cubic La6Mg22Al in Fm-3m by DFT (r2SCAN) -> Vzz at the La nucleus 11.6 ×10²¹ V/m², La-site field-gradient asymmetry parameter 0.00, modulus of the lanthanum nuclear quadrupole coupling e²Qq/h 57.8 MHz, highest zero-field quadrupole resonance frequency of the La nuclei 12.4 MHz, Vzz at the Al nucleus 0.00 ×10²¹ V/m²